Ba2Sc2O5 (Pbam), interstitial Ni
functional: DFT-r2SCAN
Eb of one added Ni atom: -2.23 eV
ΔV on adding one Ni atom: 10.2 Å³
net spin moment change of the simulation cell after inserting one nickel atom: 0.00 μB